DFT results

Formula  Symmetry  Functional  Result
Hf2Pd  I4/mmm  PET-OMAD-S (machine-learned potential)  lowest optical phonon frequency at Γ (imaginary shown as negative) 106.3 1/cm; αV/3 (300 K) 10.40 ppm/K; thermodynamic Grüneisen parameter γth at 300 K 1.954; heat capacity at constant pressure (300 K) 74.37 J/(mol K); entropy at 298.15 K 129.18 J/(mol K)
MgYCu2  Fm-3m  PET-OMAD-S (machine-learned potential)  lowest optical phonon frequency at Γ (imaginary shown as negative) 88.11 1/cm; αV/3 (300 K) 16.88 ppm/K; thermodynamic Grüneisen parameter γth at 300 K 1.656; heat capacity at constant pressure (300 K) 97.76 J/(mol K); entropy at 298.15 K 152.20 J/(mol K)
B2 Ga1 N2 P1  #119  PET-OMAD-S (machine-learned potential)  lowest optical phonon frequency at Γ (imaginary shown as negative) 208.5 1/cm; αV/3 (300 K) 4.784 ppm/K; α⊥c(300 K) 5.711 ppm/K; CTE ∥ c at 300 K 2.931 ppm/K; thermodynamic Grüneisen parameter γth at 300 K 1.077; heat capacity at constant pressure (300 K) 92.52 J/(mol K)
Ba2 O6 Pt1 Ti1  #225  PET-OMAD-S (machine-learned potential)  lowest optical phonon frequency at Γ (imaginary shown as negative) 127.8 1/cm; αV/3 (300 K) 10.56 ppm/K; thermodynamic Grüneisen parameter γth at 300 K 2.073; heat capacity at constant pressure (300 K) 207.8 J/(mol K); entropy at 298.15 K 223.1 J/(mol K)
Mg1 Si2  #166  DFT (PBEsol)  lowest optical phonon frequency at Γ (imaginary shown as negative) 173.7 1/cm; αV/3 (300 K) 13.57 ppm/K; α⊥c(300 K) 6.663 ppm/K; CTE ∥ c at 300 K 27.40 ppm/K; thermodynamic Grüneisen parameter γth at 300 K 1.400; heat capacity at constant pressure (300 K) 67.38 J/(mol K)
Ag4Al  Immm  PET-OMAD-S (machine-learned potential)  lowest optical phonon frequency at Γ (imaginary shown as negative) 56.95 1/cm; αV/3 (300 K) 15.40 ppm/K; thermodynamic Grüneisen parameter γth at 300 K 2.088; heat capacity at constant pressure (300 K) 123.70 J/(mol K); entropy at 298.15 K 197.60 J/(mol K)
Cd1 O2 Sr1  #166  r2SCAN meta-GGA  lowest optical phonon frequency at Γ (imaginary shown as negative) 101.0 1/cm; αV/3 (300 K) 12.48 ppm/K; α⊥c(300 K) 11.69 ppm/K; CTE ∥ c at 300 K 14.07 ppm/K; thermodynamic Grüneisen parameter γth at 300 K 1.768; heat capacity at constant pressure (300 K) 90.16 J/(mol K)
Ga2 S1 Se2  #44  r2SCAN meta-GGA  lowest optical phonon frequency at Γ (imaginary shown as negative) 82.74 1/cm; αV/3 (300 K) 9.524 ppm/K; thermodynamic Grüneisen parameter γth at 300 K 0.597; heat capacity at constant pressure (300 K) 115.90 J/(mol K); entropy at 298.15 K 167.90 J/(mol K)